Calculated properties

Be$_{2}$PdBr$_{6}$ in C2/m, No. 12 by optB86b-vdW -> Debye mean of the sound speeds 1.29 km/s, highest sound speed in any direction 3.47 km/s, lowest sound speed in any direction 0.80 km/s, acoustic impedance of a polycrystal 9.2 MRayl, least lattice thermal conductivity at 300 K by Cahill's model 0.29 W/(m K)
orthorhombic CrVO$_{4}$ in Cmcm, No. 63 by r2SCAN -> Debye mean of the sound speeds 4.39 km/s, highest sound speed in any direction 8.15 km/s, lowest sound speed in any direction 3.64 km/s, acoustic impedance of a polycrystal 28.0 MRayl, least lattice thermal conductivity at 300 K by Cahill's model 1.31 W/(m K)
MnVSbO$_{6}$ in Pbcn, No. 60 by r²SCAN+U -> Debye mean of the sound speeds 4.04 km/s, highest sound speed in any direction 7.59 km/s, lowest sound speed in any direction 3.18 km/s, acoustic impedance of a polycrystal 36.6 MRayl, least lattice thermal conductivity at 300 K by Cahill's model 1.28 W/(m K)